Computed values

1. LiCuCO3 in P21/c, Li on Cu's site: r2SCAN with HSE06 band edges transition level above valence band (0/-2) 2.84 eV, transition level below conduction band (0/-2) 0.72 eV